Simulation summary

Zr3SiO8 in P2/m, No. 10 by DFT (r2SCAN) -> unit cell volume (12 atoms) 139.3 Å³
ErRh3Si2 in Imma by DFT (r2SCAN) -> unit cell volume 373.2 Å³, number of atoms in the cell 24, volume per atom 15.55 Å³
RaSc2Os in P4/nmm by DFT (r2SCAN) -> unit cell volume (Z = 6) 815.8 Å³
VCo2NiSi2 in Pmc21 by SevenNet-0 (machine-learned potential) -> unit cell volume (12 atoms) 139.8 Å³
Lu2IrPt in P4/mmm, No. 123 by DFT (r2SCAN) -> unit cell volume 76.60 Å³, number of atoms in the cell 4
MgZnGeSiP4 in I-4, No. 82 by DFT (r2SCAN) -> unit cell volume 327.1 Å³, number of formula units Z 2
Ga5AlN6 in P3m1 by GFN1-xTB (tight binding) -> unit cell volume 153.8 Å³, number of atoms in the cell 12, volume per atom 12.82 Å³
Na3SbS4 in I-43m by PBEsol+D3(BJ) -> unit cell volume (Z = 2) 333.1 Å³
ScMg3 in P63/mmc, No. 194 by DFT (r2SCAN) -> unit cell volume (Z = 2) 182.6 Å³
NbOsP in F-43m, No. 216 by revTPSS -> unit cell volume (Z = 4) 201.6 Å³
BaSnS2 in P21/c, No. 14 by r²SCAN+rVV10 -> unit cell volume 448.5 Å³, number of formula units Z 4
AlScN2 in C2/m, No. 12 by DFT (r2SCAN) -> unit cell volume 238.6 Å³, number of formula units Z 6, volume per atom 9.944 Å³